When Ta2PtSe2S4 (space group C2/m) is calculated with r2SCAN+rVV10, the stiffness matrix element C11 is 41.1 GPa, the stiffness matrix element C12 is 10.8 GPa, the stiffness matrix element C13 is 15.9 GPa, the stiffness matrix element C22 is 187 GPa, the stiffness matrix element C23 is 31.0 GPa and the stiffness matrix element C33 is 175 GPa.
We ran r2SCAN+rVV10 on Mg2WSe4 (space group C2/m) and found that its net magnetization is 0.00 μ_B/atom.
We ran r2SCAN+rVV10 on CsKPb2O3 (space group C2) and found that its effective mass of electrons is 0.52 m₀.
We ran DFT (r2SCAN) on Cs3PoF8 (space group I-42m) and found that its site-averaged Po spin moment (incl. induced contributions) is 0.33 Bohr magnetons.